Experimental results

As measured, Cd (derived from critical field slope at Tc, not calorimetric) is found to have a Sommerfeld coefficient of 0.64 mJ/(mol K²).
As measured, UB2 is found to have a Sommerfeld coefficient of 9.4 mJ/(mol K²).
As measured, YBa2Cu3O7 (fully normal state, inferred from analysis near Tc) is found to have a Sommerfeld coefficient of 15 mJ/(mol K²).
Zr (low temperature) was studied experimentally, and its Sommerfeld coefficient equals 2.9 mJ/(mol K²).
PuPd2Sn was studied experimentally, and its Sommerfeld coefficient equals 180 mJ/(mol K²).
As measured, ZrB2 (P6/mmm) is found to have a Sommerfeld coefficient of 0.93 mJ/(mol K²).
Cr (bcc) was studied experimentally, and its Sommerfeld coefficient equals 1.5 mJ/(mol K²).
UIrGa (P-62m, ZrNiAl type, low-temperature C/T, lowest T or extrapolated to 0 K) was studied experimentally, and its Sommerfeld coefficient equals 41 mJ/(mol K²).